According to r2SCAN+rVV10, Pt3Ge(101) with a Zr3Al3C5(0001) overlayer has a work of separation of 4.05 J m-2, a shortest nearest-neighbour distance across the interface of 2.43 angstrom and a contact potential difference (CPD) of -1.67 eV.
At the r2SCAN+rVV10 level, Ag2ZnSiS4(010) with a CoB(001) overlayer (remark: this method failed a lab check: work of separation) shows a work of separation of 1.37 J m-2.
At the r2SCAN+rVV10 level, La2SiO5(010) with a Mg(0001) overlayer, lattice match 2 (remark: this method failed a lab check: work of separation) shows a work of separation of 0.816 J m-2.
According to r2SCAN+rVV10, R-3m Sr2NBr(10-14) on Cmce BaB2Se6(001) has a work of separation of 0.45 J m-2, a shortest nearest-neighbour distance across the interface of 1.96 angstrom and an interfacial dipole shift of -1.16 eV.
According to r2SCAN+rVV10, Ag2ZnSnS4(001) with a hexagonal CuAlO2(10-10) overlayer has a work of separation of 0.424 J m-2, a shortest nearest-neighbour distance across the interface of 2.50 angstrom and an interfacial dipole shift of -0.454 eV.
According to r2SCAN+rVV10, MgAl2O4(111) with a K3P(10-10) overlayer has a work of separation of 2.21 J m-2, a shortest nearest-neighbour distance across the interface of 2.31 angstrom and an interfacial dipole shift of 0.561 eV.
According to r2SCAN+rVV10, RuS2(100) with a ScPd3(100) overlayer (remark: this method failed a lab check: work of separation) has a work of separation of 2.46 J m-2.
According to r2SCAN+rVV10, Ag2GeS3(100) with a LiBr(110) overlayer has a work of separation of 0.281 J m-2, a shortest nearest-neighbour distance across the interface of 2.55 angstrom and an interfacial dipole shift of 0.134 eV.
At the r2SCAN+rVV10 level, Sb2Te3(0001) with a CaZnF4(001) overlayer shows a work of separation of 0.25 J m-2, a shortest nearest-neighbour distance across the interface of 3.22 angstrom and an interfacial dipole shift of 0.25 eV.
According to r2SCAN+rVV10, Fd-3m MgAl2O4(110) on F-43m InP(110) has a work of separation of 1.11 J m-2, a shortest nearest-neighbour distance across the interface of 2.16 angstrom and an interfacial dipole shift of -0.390 eV.
At the r2SCAN+rVV10 level, VIr3(111) with a TmTl(111) overlayer shows a work of separation of 3.69 J m-2, a shortest nearest-neighbour distance across the interface of 2.73 angstrom and a contact potential difference (CPD) of -2.36 eV.
According to r2SCAN+rVV10, a film of Sn(100) on Sr2TiO4(001) (remark: this method failed a lab check: a work of adhesion's change between two substrates) has a work of separation of 0.75 J m-2, an adhesion energy W_ad (capped at twice the metal's surface energy) of 0.75 J m-2 and a wetting angle θ of 75 degrees.
According to r2SCAN+rVV10, a film of Sr(001) on W-terminated WC(0001) has a work of separation of 1.81 J m-2, an adhesion energy W_ad (capped at twice the metal's surface energy) of 0.84 J m-2, a wetting angle θ of 0 degrees and an interlayer distance at the interface of 2.98 angstrom.
At the r2SCAN+rVV10 level, YOF(0001) with a TmTl(111) overlayer (remark: this method failed a lab check: work of separation) shows a work of separation of 0.71 J m-2.
According to r2SCAN+rVV10, InP(100) with a Li3TaO4(001) overlayer has a work of separation of 0.898 J m-2, a shortest nearest-neighbour distance across the interface of 2.14 angstrom and an interfacial dipole shift of -0.166 eV.
According to r2SCAN+rVV10, Pm-3n V3Si(100) on P4132 Mo3Al2C(100) has a work of separation of 5.25 J m-2, a shortest nearest-neighbour distance across the interface of 2.00 angstrom and a contact potential difference (CPD) of -0.39 eV.
At the r2SCAN+rVV10 level, SnO2(101) with a K2SiF6(111) overlayer shows a work of separation of 0.368 J m-2, a shortest nearest-neighbour distance across the interface of 2.80 angstrom and an interfacial dipole shift of -0.404 eV.
According to r2SCAN+rVV10, Ge(111) with a BeO(10-10) overlayer, lattice match 2 has a work of separation of 0.542 J m-2, a shortest nearest-neighbour distance across the interface of 2.18 angstrom and an interfacial dipole shift of -0.859 eV.
At the r2SCAN+rVV10 level, a film of Pb(001) on Ta2O5(100) (remark: this method failed a lab check: a work of adhesion's change between two substrates) shows a work of separation of 0.410 J m-2, an adhesion energy W_ad (capped at twice the metal's surface energy) of 0.408 J m-2 and a wetting angle θ of 97.2 degrees.
According to r2SCAN+rVV10, tetragonal GeO2(110) with an InAs(110) overlayer has a work of separation of 1.12 J m-2, a shortest nearest-neighbour distance across the interface of 2.17 angstrom and an interfacial dipole shift of -1.44 eV.
According to r2SCAN+rVV10, SnO(001) with a TbHg(100) overlayer (remark: this method failed a lab check: work of separation) has a work of separation of 1.09 J m-2.
According to r2SCAN+rVV10, Ca3SnO(110) with a LuN(100) overlayer, lattice match 2 has a work of separation of 0.661 J m-2, a shortest nearest-neighbour distance across the interface of 2.49 angstrom and an interfacial dipole shift of 0.329 eV.
According to r2SCAN+rVV10, Fm-3m NbC(100) on Fm-3m Au(100), fit 3 has a work of separation of 1.85 J m-2, a shortest nearest-neighbour distance across the interface of 2.33 angstrom and a contact potential difference (CPD) of -1.48 eV.
At the r2SCAN+rVV10 level, Im-3m Li(110) on P-6m2 MoC(11-20) shows a work of separation of 2.42 J m-2, a shortest nearest-neighbour distance across the interface of 2.24 angstrom and a contact potential difference (CPD) of -1.03 eV.